yttrium gold selenide YAuSe2 (space group Pmn21, No. 31) by r2SCAN (remark: signs depend on the cell's orientation) -> d32 coefficient for second-harmonic generation 25.1 pm/V, d33 coefficient for second-harmonic generation 14.5 pm/V, d31 coefficient for second-harmonic generation 12.0 pm/V
SrZnOTe (space group P63mc) by r2SCAN (remark: signs depend on the cell's orientation) -> d33 coefficient for second-harmonic generation -7.03 pm/V, d31 coefficient for second-harmonic generation -2.16 pm/V
KGe3TaO9 (space group P-6c2) by r2SCAN (remark: signs depend on the cell's orientation) -> d22 coefficient for second-harmonic generation -0.21 pm/V
magnesium gallium tin arsenide MgGa2SnAs4 (space group I-42m, No. 121) by r2SCAN (remark: signs depend on the cell's orientation) -> d14 coefficient for second-harmonic generation 120 pm/V